Calculated properties

r2SCAN run on GdxY1−xNbO4 (x = 0.375) in C2/c, random solid solution finished: average nearest-neighbor distance d(Gd–O) = 2.39 Å, average nearest-neighbor distance d(Y–O) = 2.36 Å
r2SCAN run on CaxSr1−xRh2Ge2 (x = 0.75) in I4/mmm, random solid solution finished: average nearest-neighbor distance d(Ca–Rh) = 3.34 Å, average nearest-neighbor distance d(Ca–Ge) = 3.23 Å, average nearest-neighbor distance d(Sr–Rh) = 3.37 Å, average nearest-neighbor distance d(Sr–Ge) = 3.25 Å